We ran the study of a defect in DD-RSH-CAM (with r2SCAN's lattice and size correction) on sodium incorporated on the cadmium sublattice in CdGaON [Pca21] and found that its min(E_T − E_V, E_C − E_T) for the deepest defect level in DD-RSH-CAM is 0.66 eV.

We ran a hydrogen-like model (on r2SCAN+rVV10's band mass) on a cadmium interstitial in Cd3TeS2 [Fdd2] (remark: a hydrogen-like estimate) and found that its min(E_T − E_V, E_C − E_T) for the deepest defect level in DD-RSH-CAM is 0.08 eV.